{"compound": "Y3Mg7Ru", "space_group": "P63/mmc", "system": "isolated Mn solute atom", "method": "DFT (r2SCAN)", "remark": "it replaces Mg; with a chemical potential of -0.08 eV for the replaced atom", "solution energy referenced to the solute's elemental chemical potential [eV]": 0.28}